Simulation summary

MnOF [R$\bar{3}$m, #166] by r²SCAN+U => energy separation to the next valence band of the same spin 0.00 eV
LaAgBi$_{2}$ [P4/nmm, #129] by r²SCAN+rVV10 => avg. Bader charge (La) 1.48 e, avg. Bader charge (Ag) -0.23 e, avg. Bader charge (Bi) -0.63 e
PtSi$_{3}$As$_{2}$ [P1, #1], N$_{\mathrm{As}}$, site 1a at 0.94 0.56 0.59, in the growth that favours it most by r²SCAN with HSE06 band edges => energy of formation for net charge 0 with the electron chemical potential at the VBM 1.80 eV
V(BF$_{4}$)$_{2}$ [C2/m, #12] by r²SCAN+U+rVV10 => one-dimensional r.m.s. amplitude of vibration of vanadium atoms at 298 K 0.133 angstrom, one-dimensional r.m.s. amplitude of vibration of boron atoms at 298 K 0.131 angstrom, one-dimensional r.m.s. amplitude of vibration of fluorine atoms at 298 K 0.152 angstrom